1. melt-quenched amorphous Co0.7Hf0.16B0.14: DFT-r2SCAN (remark: a learned potential made the glass) phonon contribution to the entropy at 300 K 3.50 k_B per atom, zero-point energy (ZPE) 42.1 meV atom⁻¹
2. glassy Sn0.65Ga0.35O1.82: r2SCAN+rVV10 (remark: a learned potential made the glass) phonon contribution to the entropy at 300 K 2.31 k_B per atom, zero-point energy (ZPE) 69.9 meV atom⁻¹